Calculated properties

InMoO$_{4}$ (Cmmm), $\mathrm{v_{In}}^{0}$ center, In-rich; r²SCAN+U; variation of the total magnetic moment -3 μ_B
Ba$_{3}$Fe$_{3}$NbSi$_{2}$O$_{14}$ (P321), $\mathrm{v_{Ba}}^{0}$ center, Ba-rich; r²SCAN+U; variation of the total magnetic moment -2 μ_B
GdFeO3-type YTiO$_{3}$, $\mathrm{v_{Y}}^{0}$ center, Y-rich; r²SCAN+U; variation of the total magnetic moment -3 μ_B
Ca2BiO2(AsO4) (Cmc21), neutral Ca vacancy, Ca-rich; r²SCAN; variation of the total magnetic moment 0.0 μ_B